compound; symmetry; theory; remark; result
cubic K2NaGdCl6; Fm-3m; PBE+U; -; total magnetic moment per formula unit 7.0 μB
trigonal Sr2TeCl2; P-3m1; DFT (r2SCAN); -; net magnetic moment per formula unit 0.00 μB
orthorhombic CsLiTiS3; Cmcm; r2SCAN+rVV10; -; magnetic moment 0.00 μB/formula unit
hexagonal NiCrSb2; P63/mmc; DFT (r2SCAN); not the ground state; total spin moment 3.84 μB/formula unit
monoclinic IO3; C2/m; r2SCAN+rVV10; -; magnetic moment 0.00 μB/formula unit
rhombohedral Y4Ni9Ga5; R-3m; DFT (PBE); -; magnetic moment per formula unit 0.00 μB
trigonal CuAlF6; P-3; B1WC; "doubtful; another spin order may be lower"; net moment 0.67 μB per formula unit
rhombohedral Sc15VFeRu8Pt7; R3m; DFT (r2SCAN); the magnetic order is undecided; net moment 0.67 μB/formula unit
rhombohedral VZn3Ga3; R-3m; DFT (r2SCAN); -; total magnetic moment 0.00 μB/formula unit
Ti2AlC MAX phase; P63/mmc; DFT (r2SCAN); -; magnetic moment 0.00 μB/formula unit
trigonal SrSnTeO6; P312; DFT (r2SCAN); -; magnetic moment 0.00 μB/formula unit
tetragonal Cu2CdSiTe4; I-42m; B3LYP; -; net moment 0.00 μB per formula unit
tetragonal Rh2WO6; P42/mnm; B3LYP; -; magnetic moment per formula unit 0.00 μB
tetragonal perovskite PbTiO3; -; DFT (r2SCAN); -; magnetic moment per formula unit 0.00 μB
orthorhombic AlV3O6F2; Pmmn; r2SCAN+U; the magnetic order is undecided; net magnetic moment 4.00 μB/formula unit
LaScTa2(PO4)4(SO4)2; P1; hybrid DFT (HSE06); -; total magnetic moment 0.00 μB/formula unit
cubic KBaBi; F-43m; r2SCAN+rVV10; -; magnetic moment 0.00 μB per formula unit
SrZnSi2O6; I4/m; DFT (PBE); -; magnetic moment per formula unit 0.00 μB
rhombohedral La2ZrO5; R3m; DFT (r2SCAN); -; total magnetic moment 0.00 μB/formula unit
monoclinic PbHgS; P21/m; r2SCAN+rVV10; -; net moment 0.00 μB/formula unit
rhombohedral CuCrNI; R3m; r2SCAN+rVV10; not the ground state; magnetic moment 3.22 μB/formula unit
orthorhombic NaCoH4; Cmcm; DFT (r2SCAN); -; net moment 0.00 μB/formula unit
cubic Rb2KNa3As2; Pn-3m; DFT (r2SCAN); -; total spin moment 0.00 μB per formula unit
hexagonal Ca2Ta3N6; P63/mcm; DFT (r2SCAN); the magnetic order is undecided; magnetic moment 1.00 μB per formula unit
orthorhombic BaAg2VSe4; I222; DFT (PBEsol); another spin order may be lower; total spin moment 1.04 μB/formula unit
Mg4ZnSnSb2; R3m; vdW-DF-cx; -; net magnetic moment 0.00 μB/formula unit
orthorhombic GdAu2ZnAl; Cmme; PBE+U; -; magnetic moment 0.00 μB per formula unit
La16Au24Al7I; Cm; DFT (r2SCAN); -; total magnetic moment 0.00 μB per formula unit
B4 MgS; -; DFT (r2SCAN); -; net magnetic moment per formula unit 0.00 μB
orthorhombic MgMn3CoNi3; Pmmm; DFT (r2SCAN); -; magnetic moment 14.01 μB per formula unit
RbSbTe2; R-3m; r2SCAN+rVV10; -; total spin moment 0.00 μB/formula unit
CeMgAu; P-62m; DFT (r2SCAN); the magnetic order is undecided; net magnetic moment 1.30 μB per formula unit